DFT results

bismuth iridium selenide Bi2IrSe5 (space group C2/m) / r2SCAN+rVV10 / conventional cell volume (32 atoms): 817.9 Å³
Ta-Ru-Co compound TaRu2Co (space group P4/mmm) / TM / conventional cell volume: 54.48 Å³ / number of formula units Z: 1
AsB6P2Sb3 (space group P3m1) / r2SCAN / conventional cell volume: 182.4 Å³ / number of formula units Z: 1
ordered Sn0.25Ge0.75Se0.75Te0.25 (space group Cm) / r2SCAN / conventional cell volume (16 atoms): 413.9 Å³
GeIn2Te (space group I-42d) / HSE06 / conventional cell volume: 524.8 Å³ / number of formula units Z: 4
scandium yttrium oxide ScYO3 (space group P2_1/m) / B3LYP / conventional cell volume (Z = 2): 146.9 Å³
Na2SiS3 (space group C2/m) / SG4 / conventional cell volume: 535.6 Å³ / number of formula units Z: 4
Ca-Ru-Ir-Sn compound Ca2RuIrSn4 (space group Amm2) / r2SCAN / conventional cell volume (Z = 2): 356.6 Å³
zinc niobium vanadium oxide ZnNbVO6 (space group Cm) / HSE06 / conventional cell volume: 211.3 Å³ / number of atoms in the cell: 18 / volume per atom: 11.74 Å³
mercury tin zinc telluride HgSn2ZnTe4 (space group C2/m) / PBEsol / conventional cell volume: 441.1 Å³ / number of formula units Z: 2
sodium strontium scandium chloride NaSrScCl6 (space group P-31c) / r2SCAN+rVV10 / conventional cell volume: 482.6 Å³ / number of atoms in the cell: 18 / volume per atom: 26.81 Å³
NbMo2CoB3 (space group Cmcm) / r2SCAN / conventional cell volume: 294.0 Å³ / number of atoms in the cell: 28 / volume per atom: 10.50 Å³